compound; space group; functional; result
LaYMo2N6; Amm2; r2SCAN meta-GGA; "volume of the conventional unit cell (20 atoms) 287.7 Å³; volume per atom 14.39 Å³"
GeMo2O7; P21; r2SCAN+rVV10; unit cell volume (40 atoms) 428.4 Å³
InSbO4 (indium antimonate); Cmmm; r2SCAN meta-GGA; "unit cell volume 148.1 Å³; number of formula units Z 2"
YNi2RhGa4; R-3m; r2SCAN meta-GGA; "unit cell volume (hexagonal axes) 375.6 Å³; number of atoms in the cell 24"